Computed values

Na2O7P2Pb (P-1, No. 2) by r2SCAN meta-GGA => elastic constant C45 4.4 GPa, elastic constant C46 -0.2 GPa, elastic constant C56 13.4 GPa
Ba5MnN5 (C2/m, No. 12) by r2SCAN meta-GGA => elastic constant C46 -0.9 GPa
C14H14CdO8 (P-1, No. 2) by r2SCAN+rVV10 => elastic constant C11 46.7 GPa, elastic constant C12 15.8 GPa, elastic constant C13 21.0 GPa, elastic constant C22 28.2 GPa, elastic constant C23 26.5 GPa, elastic constant C33 56.4 GPa
AlSiTi (Cmcm, No. 63) by r2SCAN meta-GGA => elastic constant C11 232 GPa, elastic constant C12 59.2 GPa, elastic constant C13 122 GPa, elastic constant C22 239 GPa, elastic constant C23 30.4 GPa, elastic constant C33 269 GPa
LaBi2O6 (P-31m) by r2SCAN meta-GGA => elastic constant C11 199 GPa, elastic constant C12 111 GPa, elastic constant C13 82.5 GPa, elastic constant C33 109 GPa, elastic constant C44 51.2 GPa, elastic constant C15 12.2 GPa
B2Fe5SiV2 (P4/mbm, No. 127) by r2SCAN meta-GGA => elastic constant C11 530 GPa, elastic constant C12 175 GPa, elastic constant C13 165 GPa, elastic constant C33 556 GPa, elastic constant C44 213 GPa, elastic constant C66 200 GPa
ZrSiSe (zirconium silicon selenide) (P4/nmm, No. 129) by r2SCAN meta-GGA => elastic constant C11 243 GPa, elastic constant C12 57.5 GPa, elastic constant C13 63.6 GPa, elastic constant C33 49.0 GPa, elastic constant C44 74.2 GPa, elastic constant C66 118 GPa
Au4MgSc (C2/m, No. 12) by r2SCAN meta-GGA => elastic constant C44 65.6 GPa, elastic constant C55 35.8 GPa, elastic constant C66 53.6 GPa, elastic constant C15 5.5 GPa, elastic constant C25 -1.1 GPa, elastic constant C35 17.2 GPa
GeIrMg (Pnma, No. 62) by r2SCAN meta-GGA => elastic constant C44 29.2 GPa, elastic constant C55 60.2 GPa, elastic constant C66 42.6 GPa
La5AuGa4 (P4/mmm) by r2SCAN meta-GGA => elastic constant C11 82.4 GPa, elastic constant C12 43.7 GPa, elastic constant C13 48.8 GPa, elastic constant C33 77.6 GPa, elastic constant C44 31.0 GPa, elastic constant C66 38.8 GPa
Zr3MoAl8 (R3m) by r2SCAN meta-GGA => elastic constant C11 257 GPa, elastic constant C12 65.3 GPa, elastic constant C13 70.3 GPa, elastic constant C33 250 GPa, elastic constant C44 98.8 GPa, elastic constant C14 4.3 GPa
BaO6SrWY (P-1, No. 2) by r2SCAN+U => elastic constant C44 58.5 GPa, elastic constant C55 57.8 GPa, elastic constant C66 87.4 GPa, elastic constant C14 3.0 GPa, elastic constant C15 3.7 GPa, elastic constant C16 -8.2 GPa